Simulation summary

Formula; Space group; Method; Result
Cu2Fe3CrO8; P2221; r²SCAN; "unit cell volume 289.5 Å³; number of formula units Z 2"
Zr2ZnN; C2/m; r2SCAN+rVV10; "unit cell volume 127.4 Å³; number of formula units Z 2"
LuScAl2O6; Fm-3m; MACE-MPA-0 (machine-learned potential); "unit cell volume (40 atoms) 387.8 Å³; volume per atom 9.696 Å³"
HfTeSe; P-3m1; PBE+D3(BJ); "unit cell volume 315.4 Å³; number of formula units Z 4"
reidite (zirconium silicate); -; PBE; "unit cell volume 241.8 Å³; number of atoms in the cell 24"
manganese fluorosilicate (MnSiF6); R-3; r2SCAN+U; "unit cell volume (hexagonal axes, 24 atoms) 286.3 Å³; volume per atom 11.93 Å³"
Ru3As2; P-1; r2SCAN+rVV10; unit cell volume (Z = 16) 1193 Å³
Ag2ZnSiSe4; Pc; HSE06; "unit cell volume 392.2 Å³; number of formula units Z 2; volume per atom 24.51 Å³"
Nb2S4IBr3; Cm; r2SCAN+rVV10; "unit cell volume 490.4 Å³; number of formula units Z 2; volume per atom 24.52 Å³"
tellurium dioxide (TeO2); Pna21; r2SCAN+rVV10; "unit cell volume 177.8 Å³; number of atoms in the cell 12; volume per atom 14.82 Å³"
LiCa2AlSi2; Pmc21; r²SCAN; unit cell volume (Z = 2) 250.1 Å³
Au3Bi3In2Sn; P3m1; SevenNet-0 (machine-learned potential); unit cell volume (Z = 1) 249.6 Å³
Ba2LuBiO6; Fm-3m; r²SCAN; "unit cell volume 621.1 Å³; number of atoms in the cell 40"
Y13Sc3; Amm2; r²SCAN; "unit cell volume 1025 Å³; number of atoms in the cell 32"
Zr6Ti4AgAu; I4/mmm; EAM (force field); "unit cell volume 492.1 Å³; number of formula units Z 2"
InBi2Te; P-1; PBEsol; "unit cell volume 258.0 Å³; number of formula units Z 2"
IrAlO4; I41md; LDA; "unit cell volume 227.8 Å³; number of atoms in the cell 24"
rhodium ditelluride (RhTe2); Pa-3; PBE; "unit cell volume 281.1 Å³; number of formula units Z 4; volume per atom 23.43 Å³"
InB5N3P3; Amm2; r2SCAN+D3(BJ); "unit cell volume 325.2 Å³; number of formula units Z 2"
magnesium antimonide (Mg3Sb2); Pn-3m; SevenNet-0 (machine-learned potential); "unit cell volume 292.1 Å³; number of formula units Z 2; volume per atom 29.21 Å³"
Cd5Te4S; R3m; r2SCAN+rVV10; "unit cell volume (hexagonal axes) 978.9 Å³; number of formula units Z 3; volume per atom 32.63 Å³"
Ti2TaVC2; Cm; MS-PBEl; "unit cell volume (12 atoms) 154.1 Å³; volume per atom 12.84 Å³"
zinc-blende beryllium selenide; F-43m; LDA; "unit cell volume 131.2 Å³; number of atoms in the cell 8"
Ti2TaGe2Si4; C222; MACE-MPA-0 (machine-learned potential); "unit cell volume 264.9 Å³; number of formula units Z 2"